Computed values

r2SCAN+rVV10 gives ScLi2NaBr6 (space group C2, No. 5) a dNN(Sc–Br) of 2.65 Å, a dNN(Li–Br) of 2.72 Å and a dNN(Na–Br) of 2.89 Å.
HSE06 gives CuZnAs (space group P63mc) (+1.6% biaxial strain in the (11-20) plane) a lowest optical phonon frequency at Γ (imaginary shown as negative) of 39.74 cm^-1.
r²SCAN gives ZrMg6Ca (space group P-6m2, No. 187) a free-carrier plasma frequency of 3.15 eV, a Fermi-surface rms average of vF of 3.53 ×10⁵ m/s, a ρλ of 19.9 ×10⁻¹⁶ Ω m², a smallest intraband plasma frequency of 2.76 eV, a maximum plasma frequency of 3.33 eV and a ρλ along the most favorable axis of 19.1 ×10⁻¹⁶ Ω m².
r2SCAN+rVV10 predicts that Pt substituting for Rh in Ca2RhNiGe2 (space group P-4m2) (1 in 4) has a D(E) averaged from about 0.4 eV below to about 0.4 eV above EF of 0.736 states/eV per atom.
optB88-vdW predicts that a Ga-for-Si substitution (site 4 of 4) in Pd3IrNb4Si4 (space group Pm, No. 6) (1 out of 8) (remark: doubtful: it includes the strain energy of another functional's geometry) has an energy of substitution of 0.65 eV.
r²SCAN gives SnNiDy (space group Pnma, No. 62) a free-carrier plasma frequency of 3.50 eV, a Fermi-surface rms average of vF of 4.17 ×10⁵ m/s, a ρλ of 17.7 ×10⁻¹⁶ Ω m², a smallest intraband plasma frequency of 3.10 eV, a maximum plasma frequency of 4.18 eV and a ρλ along the most favorable axis of 12.0 ×10⁻¹⁶ Ω m².
r2SCAN+U predicts that FeScTeO6 (space group P42nm) has a dNN(Te–O) of 1.93 Å, a dNN(Fe–O) of 2.03 Å and a dNN(Sc–O) of 2.08 Å.
r2SCAN+rVV10 gives BaGeSe2 (space group C2/c) a modulus of the germanium nuclear quadrupole coupling e²Qq/h of 54.5 MHz, a highest pure quadrupole resonance frequency of germanium of 8.95 MHz, an electric field gradient Vzz at Se of 17.8 ×10²¹ V/m² and a η of the EFG at Se of 0.77.
HSE06 predicts that HgAg2GeSe4 (space group Pmn21, No. 31) (biaxial ε∥ = +1%, (001) plane) has a theoretical Eg of 0.57 eV.
r²SCAN gives ScB12C2 (space group Imma, No. 74) a free-carrier plasma frequency of 1.68 eV, a Fermi-surface rms average of vF of 3.57 ×10⁵ m/s, a ρλ of 65.2 ×10⁻¹⁶ Ω m², a smallest intraband plasma frequency of 1.52 eV, a maximum plasma frequency of 1.90 eV and a ρλ along the most favorable axis of 55.7 ×10⁻¹⁶ Ω m².
r2SCAN with HSE06 band edges gives Cr on Te's site in YAlTeO6 (space group P-31c) (in the growth that favours it most) (remark: further charges may be stable) a ΔEf(q = 0) with the Fermi energy at the VBM of 2.34 eV, a ΔEf(q = -1) with the Fermi energy at the VBM of 4.77 eV, a ΔEf(q = -2) with the Fermi energy at the VBM of 7.98 eV, a ΔEf(q = -3) with the Fermi energy at the VBM of 12.24 eV and a ΔEf(q = -4) with the Fermi energy at the VBM of 17.66 eV.
r²SCAN gives TaNb15 (space group Cmmm) a L* of 78, a redness (a*) of 2, a b* of -3 and a chroma C* of 4.
rVV10 predicts that Ti3S2Se4 (space group P3m1, No. 156) has a lowest optical phonon frequency at Γ (imaginary shown as negative) of 24.84 cm^-1.
r2SCAN+SOC predicts that p-type transport in SnPtCa2O6 (space group P21/c, No. 14) has a maximum power factor divided by relaxation time at 300 K with a Seebeck coefficient magnitude of at least 100 μV/K of 6.4 ×10¹⁰ W/(m K² s).
r²SCAN predicts that Ag3SrGe (space group P4/nmm, No. 129) has a bare intraband plasma frequency ħω_p of 4.18 eV, a minimum Drude plasma frequency over polarization directions of 3.50 eV, a lowest-energy plasmon of 8.61 eV, a −ε1/ε2 at 633 nm of 0.16, a solar absorptance of an opaque sample of 38 % and a daylight transmittance of a 10 nm film of 23 %.
BLYP, Reuss's bound, as under hydrostatic pressure predicts that BaZnF4 (barium zinc fluoride) (space group Cmc21, No. 36) has a compression modulus of 51 GPa.